crystal	space group	method	CV at 298 K (harmonic, r²SCAN+U) [J/(mol K)]	experiment
monoclinic Mg3WO6	Pc, no. 7	r2SCAN+U, harmonic, at constant volume	184	-
Mg3MnO4	R-3m	harmonic phonons (r2SCAN+U, with PBEsol+U's Born charges)	153.6	-
tetragonal BaCuO2	P42/mmc, no. 131	r2SCAN+U, harmonic, at constant volume	86.8	-
monoclinic Li2TiO3	C2/c, no. 15	r2SCAN+U, harmonic, at constant volume	109.8	Li2TiO3 (A): heat capacity = 109.65 J/(mol K) (298 K)